Simulation summary

According to r²SCAN, YRuGe in I4/mmm has a bulk modulus K of 94 GPa.

According to r²SCAN, ordered Ni₃Ge₀.₅Si₀.₅ in P4/mmm has a bulk modulus K of 227 GPa.

According to r2SCAN+rVV10, PtPS4 in P-1 has a bulk modulus K of 16 GPa.

At the SevenNet-0 (machine-learned potential) level, ZnCu in Fd3̄m shows a bulk modulus K of 106 GPa. Measurements on ZnCu (Pm-3m) find a bulk modulus of 116 GPa.